Ac2NBr3 (space group Ibam); r2SCAN+rVV10; formation enthalpy -2.22 eV atom⁻¹
SrTl2 (space group P63/mmc); r2SCAN; formation enthalpy -0.45 eV atom⁻¹
AgSc(CO3)2 (space group C2/c); r2SCAN; formation enthalpy -1.86 eV atom⁻¹
InNbO4 (space group P2/c); HSE06; formation enthalpy -2.33 eV atom⁻¹
KAg2SnCl8 (space group P-1); r2SCAN+rVV10; formation enthalpy -1.11 eV atom⁻¹
NiPdB (space group P4/nbm), 2 + 2 superlattice; r2SCAN+rVV10; formation enthalpy -0.14 eV atom⁻¹
GeTc2O6 (space group P-31m); r2SCAN; formation enthalpy -1.66 eV atom⁻¹
Zr2TiMo3N6 (space group P312); PBEsol; formation enthalpy -1.09 eV atom⁻¹
Ni2P (space group Fm-3m); LDA; formation enthalpy -0.60 eV atom⁻¹ [experimental value: Ni2P (hexagonal, P-62m): formation enthalpy = -184.9 kJ/mol (298 K)]
Sr2CoScPO3 (space group P4/nmm); r2SCAN; formation enthalpy -2.60 eV atom⁻¹
SrMgCu2Ge2 (space group P-3m1); r2SCAN; formation enthalpy -0.37 eV atom⁻¹
TiTa5Ge3 (space group R3); optB88-vdW (remark: doubtful: it includes the strain energy of another functional's geometry); formation enthalpy 0.07 eV atom⁻¹
Fe7(HPO4)4(PO4)2 (space group P-1); r2SCAN+U; formation enthalpy -2.04 eV atom⁻¹
NbPtTe5 (space group Cmcm); r2SCAN+rVV10; formation enthalpy -0.44 eV atom⁻¹
Sc8RuBi2 (space group Immm); r2SCAN; formation enthalpy -0.38 eV atom⁻¹
ScMnPt4 (space group F-43m); PBEsol; formation enthalpy -0.52 eV atom⁻¹
WPd6Zn (space group P4/mmm); r2SCAN; formation enthalpy -0.22 eV atom⁻¹
Zn3Te2Se (space group Cc); r2SCAN+rVV10; formation enthalpy -0.62 eV atom⁻¹
perovskite calcium tin oxide; PBEsol; formation enthalpy -2.34 eV atom⁻¹
K2NiF4-type La2NiO4; r2SCAN+rVV10 (remark: doubtful: it includes the strain energy of another functional's geometry); formation enthalpy -3.04 eV atom⁻¹
C2INO (space group P-1); r2SCAN+D3(BJ); formation enthalpy 0.04 eV atom⁻¹
CaCuAs2O7 (space group P21/c); r2SCAN; formation enthalpy -1.71 eV atom⁻¹
Sc7As3Te6 (space group C2/m); r2SCAN+rVV10; formation enthalpy -1.49 eV atom⁻¹
CsCl-type YSb (space group Pm-3m); r2SCAN; formation enthalpy -0.95 eV atom⁻¹ [experimental value: YSb (NaCl type, Fm-3m): formation enthalpy = -1.15 eV/atom]
PdSiSe3 (space group C2/m); r2SCAN+rVV10; formation enthalpy -0.46 eV atom⁻¹
Ta2WSi6 (space group C222); r2SCAN+SOC; formation enthalpy -0.37 eV atom⁻¹
YLuC3N6 (space group R3); MACE-MPA-0 (machine-learned potential); formation enthalpy -0.88 eV atom⁻¹
CoGeTe3 (space group R-3); r2SCAN+rVV10; formation enthalpy -0.10 eV atom⁻¹
Zr4Ag (space group I4/mmm); r2SCAN; formation enthalpy -0.04 eV atom⁻¹
Cu2MgSiSe2Te2 (space group Fmm2); r2SCAN; formation enthalpy -0.47 eV atom⁻¹
ScTiB4 (space group Immm); r2SCAN+SOC; formation enthalpy -1.00 eV atom⁻¹
copper(I) tetracyanoborate (space group P-43m); SCAN (remark: doubtful: it includes the strain energy of another functional's geometry); formation enthalpy 0.20 eV atom⁻¹